Compound & Space group & Case & Method & Remark & Result \\
\hline
CrRuTe$_{3}$ & P$\bar{3}$1c, #163 & - & r2SCAN+rVV10 & - & E$_{f}$ -0.3 eV per atom \\
chalcopyrite As$_{2}$GeZn & - & $\mathrm{Nb_{Ge}}$ defect, 1 in 10 & r2SCAN & - & ΔE$_{sub}$ 0.7 eV \\
CoPd$_{5}$Si$_{2}$ & Pmc2$_{1}$, #26 & double counting: fixed, bands: r2scan, kelvin: 600 & r2SCAN+DMFT at 600 K with a fixed double counting, paramagnetic & - & DMFT gap in the paramagnetic phase 0.0 eV; largest instantaneous local magnetic moment along one axis from DMFT 1.56 Bohr magnetons \\
CaAgIn6 & Cmmm & - & r2SCAN & - & 4d-projected electron count per Ag site in the occupied bands 9.8; centre of gravity of the occupied Ag 4d states with respect to the Fermi energy -4.98 eV; 5s-projected electron count per In site in the occupied bands 1.3; centre of gravity of the occupied In 5s states with respect to the Fermi energy -4.96 eV; 5p-projected electron count per In site in the occupied bands 2.0; centre of gravity of the occupied In 5p states with respect to the Fermi energy -3.12 eV \\
AlCr$_{2}$Si$_{3}$ & P4mm, #99 & - & r2SCAN & - & ε′(633 nm) 20; ε$_{2}$ at 633 nm 10 \\
Al$_{2}$Au$_{8}$La & P$\bar{1}$, #2 & - & r2SCAN & metallic, and in good metals electrons carry most of the heat & Pugh's ductility index (B/G) 4.10; longitudinal sound velocity 3.27 km/s; shear sound velocity 1.40 km/s; v$_{m}$ 1.59 km/s; Debye temp. 178 K; lower limit of lattice thermal conductivity 0.48 W/mK \\
Sn5SSe2Te2 & I4mm & - & MACE-MPA-0 (machine-learned potential) & - & mean atomic volume 30 Å³ per atom \\
NbSSe & P$\bar{6}$m2, #187 & - & r2SCAN+rVV10 & - & width of the hyperbolic region 0.00 eV; average interband ε₂ between 800 and 2500 nm 4.2 \\
AsGaO$_{4}$ & I$\bar{4}$, #82 & - & LDA & - & average electron effective mass 0.49 m_0 \\
VFe6Ge & R-3m & - & r2SCAN & - & compression modulus 162 GPa \\
alpha-Bi$_{2}$O$_{5}$Se & Aem2, #39 & $\mathrm{Li_{i}}$ defect, in the growth that favours it most & r2SCAN+rVV10 with HSE06 band edges & further charges may be stable & midgap formation energy 1.07 eV \\
CrSe$_{3}$Si & R$\bar{3}$, #148 & - & r2SCAN+rVV10 & - & barrier height for layer gliding 1.18 meV Å⁻²; energy barrier for interlayer sliding at the more resistant gap if two exist 1.18 meV Å⁻² \\
CsCuSe$_{4}$ & P2$_{1}$2$_{1}$2$_{1}$, #19 & - & r2SCAN & - & mean atomic volume 30 Å³ per atom \\
NiSc2SnO6 & R3 & - & r2SCAN+U & without LO-TO splitting & highest optical phonon frequency at Γ 651 cm-1 \\
(001) In$_{2}$IrLa surface & Cmcm, #63 & 16.3 Å film & HSE06 & - & calculated band gap E$_{g}$ 0.0 eV \\
K2Mg2AsP & P4mm & O on As's site & r2SCAN+rVV10 with HSE06 band edges & - & emission linewidth at 300 K for hole capture by the 0 charge state 0.31 eV \\
C$_{4}$Nb$_{4}$Sc & I4/m, #87 & - & r2SCAN & - & EFG V$_{zz}$ (Sc) 7.00 ×10²¹ V/m²; asymmetry parameter of the electric field gradient at Sc 0.00; unsigned quadrupole coupling constant (QCC) of Sc 37.3 MHz; highest pure quadrupole resonance frequency of scandium 7.98 MHz; EFG V$_{zz}$ (Nb) 5.87 ×10²¹ V/m²; asymmetry parameter of the electric field gradient at Nb 0.07 \\
Sc9Ga3O2 & P-3m1 & - & r2SCAN & - & bare plasma frequency ω$_{pl}$ 2.18 eV; r.m.s. Fermi speed 2.57 ×10⁵ m/s; figure of merit ρ$_{0λ}$ 28.1 ×10⁻¹⁶ Ω m²; lowest Drude plasma frequency 1.87 eV; maximum plasma frequency 2.32 eV; ρ$_{0λ}$ along the best axis 24.0 ×10⁻¹⁶ Ω m² \\
Li$_{2}$S$_{2}$Sr & P$\bar{3}$m1, #164 & - & G0W0+BSE & - & binding energy of the first direct exciton 0.671 eV; energy of the first bright exciton 5.090 eV; BSE refractive index at 589 nm 2.126 \\
As$_{3}$Ni$_{4}$SbY$_{2}$ & P$\bar{4}$m2, #115 & - & r2SCAN & - & mean atomic volume 17 Å³ per atom \\
Ag$_{3}$Bi$_{4}$La$_{3}$ & I$\bar{4}$3d, #220 & - & PBEsol & - & E$_{f}$ -0.7 eV per atom \\
Cu$_{3}$Fe$_{2}$MgO$_{8}$ & R$\bar{3}$m, #166 & - & r2SCAN+U & - & bare plasma frequency ω$_{pl}$ 1.45 eV; r.m.s. Fermi speed 1.84 ×10⁵ m/s; figure of merit ρ$_{0λ}$ 45.9 ×10⁻¹⁶ Ω m²; lowest Drude plasma frequency 1.29 eV; maximum plasma frequency 1.72 eV; ρ$_{0λ}$ along the best axis 35.5 ×10⁻¹⁶ Ω m² \\
AsLi$_{2}$Na & Pnma, #62 & - & r2SCAN & - & magnetic moment 0.0 μB per atom \\
(010) PPt$_{8}$Sr$_{2}$ surface & Amm2, #38 & - & r2SCAN & - & surface energy per unit area 1.5 J m-2 \\
CuEuGdO$_{4}$ & I4mm, #107 & - & r2SCAN & - & average electron effective mass 0.87 m_0 \\
HfNiS$_{3}$Sn & Cmcm, #63 & - & r2SCAN+rVV10 & - & m*$_{DOS}$,h 0.88 m_0; effective density of states in the valence band at 300 K 2.1e+19 cm⁻³; E(VB) − E(VB−1) 0.01 eV \\
Ag$_{2}$AuCl$_{8}$Na & P2/m, #10 & - & r2SCAN+rVV10 & - & average Bader volume of Na 9.1 Å^3; average Bader volume of Ag 17.5 Å^3; average Bader volume of Au 18.4 Å^3; average Bader volume of Cl 29.9 Å^3 \\
Y4Au3Zn & P4/mmm & - & SCAN+rVV10 & doubtful: it includes the strain energy of another functional's geometry & E$_{f}$ -1.0 eV per atom \\
Ni$_{9}$VZr$_{2}$ & P4/mmm, #123 & - & r2SCAN with spin–orbit coupling & - & local orbital moment on V for spin quantisation along the c axis -0.017 Bohr magnetons \\
I$_{10}$RuY$_{6}$ & P$\bar{1}$, #2 & - & r2SCAN+rVV10 & - & elastic tensor component C$_{44}$ 13.4 GPa; elastic tensor component C$_{55}$ 13.0 GPa; elastic tensor component C$_{66}$ 12.9 GPa; elastic tensor component C$_{14}$ 0.5 GPa; elastic tensor component C$_{15}$ 0.2 GPa; elastic tensor component C$_{16}$ -0.9 GPa \\
glassy Ti$_{0.71}$Ta$_{0.29}$O$_{2.145}$ & - & - & r2SCAN+rVV10 & a learned potential made the glass & density (d) 5.250 g/cc; Young's modulus (Y) 104.824 GPa; average cation coordination number 5.542; avg. bond length 1.938 angstrom; energy of formation from the elements -3.198 eV per atom \\
NaSi3BO8 & P-1 & - & rev-vdW-DF2 & - & polycrystalline shear modulus G 47.4 GPa; Young's modulus of a randomly oriented polycrystal 117 GPa; ν$_{iso}$ 0.235; elastic stiffness c11 213 GPa; elastic stiffness c12 13.5 GPa; elastic stiffness c13 48.7 GPa \\